BLYP run on A15 V3Pt (Pm-3n) finished: conventional cell volume = 115.8 Å³, number of atoms in the cell = 8